Calculations on ordered Mg3In0.75Ga0.25 in P4/mmm with HISS yield a density of states within about 0.4 eV of the Fermi level of 0.342 states/eV per atom.

With r²SCAN, we obtain for Sn2Pt5Y in Immm an electrons per atom (filled shells, Y 4d) of 2.0, a band centre from the Fermi level (filled shells, Y 4d) of -3.52 eV, an electrons per atom (filled shells, Pt 5d) of 9.1, a band centre from the Fermi level (filled shells, Pt 5d) of -3.43 eV, an electrons per atom (filled shells, Sn 5s) of 1.4 and a band centre from the Fermi level (filled shells, Sn 5s) of -8.07 eV.

Calculations on Pd7Se2 in P21/c with r²SCAN yield a bulk modulus of 145 GPa.

With r2SCAN+rVV10, we obtain for AlCu2GeTe4 in I-42m a mean Bader charge (Cu) of 0.21 e, a mean Bader charge (Al) of 1.96 e, a mean Bader charge (Ge) of 0.42 e and a mean Bader charge (Te) of -0.70 e.